Simulation summary

Compound; Symmetry; Theory; Result
hexagonal V4AuC2P; P-6m2; PBEsol+DMFT; Sommerfeld coefficient γ 18.296 mJ/(mol K²)
Sr2Ag4Sb3As; P-4m2; r2SCAN+rVV10; "energy above the ground-state hull 54 meV atom⁻¹; atomization energy per atom 3.29 eV per atom; density of states at the Fermi level 0.30 per eV per atom; bare electronic specific heat coefficient γ 7.1 mJ/(mol K²); crystallographic density D_x 7.02 g/cm^3; ΔH_f (incl. SOC) -0.484 eV per atom"